DFT results

Al28Ga20N48 doped with tin and strained to +1% by r2SCAN (Freysoldt) -> (+/−) level depth -0.100 eV, defect correlation energy U 0.291 eV